First-principles data

AlTcSi [I4mm]
functional: r²SCAN
volume of the conventional unit cell: 80.10 Å³
number of atoms in the cell: 6

α-Sn [Fd-3m]
functional: BLYP
unit cell volume (8 atoms): 317.5 Å³
volume per atom: 39.69 Å³

Heusler InCu2Y
functional: GGA-PBEsol
volume of the conventional unit cell (16 atoms): 279.7 Å³
volume per atom: 17.48 Å³

beta-niobium subnitride [P-31m]
functional: TM
volume of the conventional unit cell (9 atoms): 120.5 Å³

CuLaSi [P6_3/mmc]
functional: MACE-MPA-0 (machine-learned potential)
unit cell volume: 130.1 Å³
number of atoms in the cell: 6
volume per atom: 21.68 Å³

NiNb2Ge2 [C2/m]
functional: PET-OMat-S (machine-learned potential)
volume of the conventional unit cell (20 atoms): 309.4 Å³

SnCuZr [Pnma]
functional: TM
unit-cell volume: 219.0 Å³
number of atoms in the cell: 12

MoYGe [P4/nmm]
functional: rMS-RPBEl
unit cell volume (6 atoms): 119.3 Å³

B2 RuTi
functional: r²SCAN
volume of the conventional unit cell: 28.84 Å³
number of formula units Z: 1

AlBiBa2S5 [Pnma]
functional: r²SCAN
unit-cell volume: 990.7 Å³
number of atoms in the cell: 36
volume per atom: 27.52 Å³

Zn2Au6Mn [C2/c]
functional: r²SCAN
unit cell volume (Z = 4): 601.2 Å³

V3TaB4 [Pm]
functional: r²SCAN
unit cell volume (8 atoms): 76.94 Å³
volume per atom: 9.618 Å³

VTlCs2Se4 [I-42m]
functional: r²SCAN
cell volume: 576.3 Å³
number of atoms in the cell: 16

K3BSe3 [P63/m]
functional: r²SCAN
cell volume: 467.5 Å³
number of formula units Z: 2

PdLi2H2 [I4/mmm]
functional: r²SCAN
cell volume V (10 atoms): 98.10 Å³

Pb3SnTi2O9 [P4/mmm]
functional: MACE-MPA-0 (machine-learned potential)
unit cell volume: 195.5 Å³
number of atoms in the cell: 15

LaRuIrB2 [I-4m2]
functional: LDA
unit-cell volume (10 atoms): 151.1 Å³

Bi8Te3 [R-3m]
functional: rev-vdW-DF2
volume of the conventional unit cell (hexagonal axes): 1164 Å³
number of atoms in the cell: 33

A15 Mo3Al [Pm-3n]
functional: r²SCAN
unit cell volume: 121.2 Å³
number of formula units Z: 2

ordered W0.5Mo0.5TeSe [P-6m2]
functional: r²SCAN+rVV10
cell volume: 138.1 Å³
number of atoms in the cell: 6

quadruple perovskite Fe4Cu3CaO12 [Im-3]
functional: r²SCAN+U
volume of the unit cell: 396.0 Å³
number of atoms in the cell: 40

Cu9CoPt2 [P4/mmm]
functional: EAM (force field)
cell volume (12 atoms): 140.4 Å³

alpha-bismuth sesquioxide [P2_1/c]
functional: r²SCAN
conventional cell volume: 334.0 Å³
number of atoms in the cell: 20

Ag2CuAsTe4 [I-4]
functional: LDA
conventional cell volume (Z = 2): 458.0 Å³
volume per atom: 28.63 Å³